Computed values

crystal; space group; theory; remark; result
SrCa5Se; No. 160; r²SCAN; -; "unit cell volume (hexagonal axes) 855.8 Å³; number of atoms in the cell 21"
MgZn2O3; No. 5; MACE-MPA-0 (machine-learned potential); -; "cell volume 295.6 Å³; number of atoms in the cell 24"
Ti2CBi2; No. 166; LDA; -; "cell volume V (hexagonal axes) 286.2 Å³; number of formula units Z 3"
PdAuAgGa; I-4m2; r²SCAN; -; "unit-cell volume (8 atoms) 128.1 Å³; volume per atom 16.02 Å³"
Hf2Mo; No. 12; vdW-DF-cx; -; "cell volume V 114.9 Å³; number of atoms in the cell 6"
Ag2ZnGeS4; Pmn21; PET-OMAD-S (machine-learned potential); -; unit cell volume (16 atoms) 333.6 Å³
NaAgMnTe2; No. 156; r²SCAN; -; "volume of the unit cell (5 atoms) 138.2 Å³; volume per atom 27.63 Å³"
Sb2O3; No. 9; r2SCAN+rVV10; -; unit cell volume (20 atoms) 325.6 Å³
Zr2Zn16Al; R3m; r²SCAN; -; "unit-cell volume (hexagonal axes, 57 atoms) 843.0 Å³; volume per atom 14.79 Å³"
Sm2Os3Zn; No. 194; r²SCAN; -; "volume of the unit cell 220.9 Å³; number of formula units Z 2"
Sr2CaMoO6; No. 14; r²SCAN; -; "unit cell volume 275.8 Å³; number of atoms in the cell 20; volume per atom 13.79 Å³"
GaTeCl; No. 29; r2SCAN+D4; -; volume of the unit cell (12 atoms) 367.2 Å³
AlGaTe3; P21/m; rVV10; -; unit cell volume (10 atoms) 326.5 Å³
La4PdO7; C2/m; HSE; -; "cell volume 369.1 Å³; number of atoms in the cell 24; volume per atom 15.38 Å³"
SrV2O5; C2/c; r2SCAN+U; -; conventional cell volume (Z = 8) 905.0 Å³
RbHS; R3m; r²SCAN; -; "unit-cell volume (hexagonal axes) 238.8 Å³; number of atoms in the cell 9; volume per atom 26.54 Å³"
Cu2Ta2P3Cl3; No. 38; GGA-PBE; -; "unit cell volume (Z = 2) 363.4 Å³; volume per atom 18.17 Å³"
ScTiVO4; No. 95; r2SCAN+U; -; cell volume V (Z = 4) 326.2 Å³
ScAl3N4; No. 221; LDA; -; "unit cell volume 71.46 Å³; number of atoms in the cell 8"
Ca2Al3; No. 71; MACE-MPA-0 (machine-learned potential); -; "unit cell volume 245.1 Å³; number of atoms in the cell 10"
NaHf2N3; No. 164; r²SCAN; -; "cell volume 74.89 Å³; number of atoms in the cell 6"
hexagonal FeNiGe; -; PET-OMat-S (machine-learned potential); not the ground state; "unit cell volume (6 atoms) 72.85 Å³; volume per atom 12.14 Å³"
BaSrSb2O4Cl2; Amm2; r2SCAN+D3(BJ)-ATM; -; "cell volume (20 atoms) 393.9 Å³; volume per atom 19.70 Å³"
NbTeCl3; No. 2; r2SCAN+rVV10; -; unit cell volume (20 atoms) 543.8 Å³